rhombohedral ZnGaPS (space group R3m) by r²SCANh => volume of the unit cell (hexagonal axes, 12 atoms) 239.4 Å³
cubic ErScIr2 (space group Fm-3m) by r2SCAN => unit cell volume (16 atoms) 286.2 Å³
orthorhombic ordered Hf1.5Ti1.5In (space group Pmmm) by r2SCAN => volume of the unit cell 159.8 Å³, number of atoms in the cell 8, volume per atom 19.98 Å³
monoclinic Ti2Ta4Ga3C3 (space group C2/c) by r2SCAN => unit-cell volume (Z = 4) 668.6 Å³
monoclinic C16H12FeN6S4 (space group P21/c) by r²SCAN+rVV10 => cell volume V (78 atoms) 941.5 Å³
rock salt SrO (space group Fm-3m) by rigid-ion Morse (force field) => cell volume (8 atoms) 136.2 Å³
monoclinic TaNb2Os3Rh6 (space group C2/m) by PET-OMAD-S (machine-learned potential) => cell volume V (24 atoms) 343.9 Å³, volume per atom 14.33 Å³
orthorhombic LiSnSb (space group Cmc21) by PBEsol => unit-cell volume 292.5 Å³, number of formula units Z 4